Ti2Rh2In3 [R-3m] by r²SCAN -> energy above the ground-state hull 63 meV atom⁻¹, cohesive energy of the solid 4.43 eV/atom, density of states at the Fermi energy 0.49 per eV per atom, Sommerfeld parameter γ from the bare DOS at EF 8.12 mJ/(mol K²), crystal density 8.40 g/cm3
Ba2MgIn2Bi4 [C2/m] by r2SCAN+rVV10 -> energy above the ground-state hull 45 meV atom⁻¹, cohesive energy of the solid 3.03 eV/atom, density of states at the Fermi energy 0.24 per eV per atom, Sommerfeld parameter γ from the bare DOS at EF 5.13 mJ/(mol K²), crystal density 7.55 g/cm3, formation enthalpy with spin-orbit coupling -0.603 eV/atom
Ba2YGeS5 [Cmc21] by r2SCAN+rVV10 -> energy above the ground-state hull 71 meV atom⁻¹, cohesive energy of the solid 5.06 eV/atom, density of states at the Fermi energy 0.04 per eV per atom, Sommerfeld parameter γ from the bare DOS at EF 0.81 mJ/(mol K²), crystal density 4.18 g/cm3
L10 VRh by PBEsol+DMFT -> electronic specific heat coefficient Cel/T 7.350 mJ/(mol K²)
Ca3WN3 [P63/m] by r²SCAN -> energy above the ground-state hull 73 meV atom⁻¹, cohesive energy of the solid 5.12 eV/atom, density of states at the Fermi energy 0.27 per eV per atom, Sommerfeld parameter γ from the bare DOS at EF 4.48 mJ/(mol K²), crystal density 4.57 g/cm3, formation enthalpy with spin-orbit coupling -1.028 eV/atom
Mn5Al [P-3m1] by r2SCAN, harmonic, at constant volume -> Cv (r2SCAN, harmonic, T = 298 K) 139.8 J/(mol K)
NaLi2LaP2 [P-3m1] by r²SCAN -> lattice vibrational entropy at 50 K 10.8 J/(mol K), lattice vibrational entropy at 100 K 43.8 J/(mol K), lattice vibrational entropy at 200 K 110.4 J/(mol K), lattice vibrational entropy at 298 K 160.2 J/(mol K), lattice vibrational entropy at 600 K 258.6 J/(mol K), lattice vibrational entropy at 1000 K 333.6 J/(mol K)
ordered YP0.25Sb0.75 [Cmmm] by GGA-PBEsol -> lowest zone-center optical phonon frequency (negative if imaginary) 71.93 cm⁻¹, αV/3 (300 K) 10.87 ppm/K, Grüneisen parameter at 300 K 1.554, Cp (300 K) 48.72 J/(mol K), 298.15 K entropy 73.02 J/(mol K)